crystal & space group & case & functional & remark & heat of solution at saturation [eV] & change of volume [Å³ per solute atom] \\
\hline
Zr5Si4 & P41212 & dilute Ga solute & r²SCAN & it replaces Si & 0.26 & 2.8 \\
B13C2 & R-3m & dilute Al solute & r²SCAN & it replaces C & -0.38 & -0.8 \\